DFT results

orthorhombic vanadium metal (space group Pmma) by r2SCAN (remark: elastically unstable) => elastic tensor component C11 216 GPa, elastic tensor component C12 133 GPa, elastic tensor component C13 200 GPa, elastic tensor component C22 325 GPa, elastic tensor component C23 119 GPa, elastic tensor component C33 245 GPa
monoclinic thallium thulium bismuth selenide Tl3TmBi2Se6 (space group C2/m) by r2SCAN+rVV10 => electron effective mass m_e* at 14° to [10−1] 0.19 m₀, electron effective mass m_e* along the b direction 0.33 m₀, electron effective mass m_e* at 19° to [101] 0.37 m₀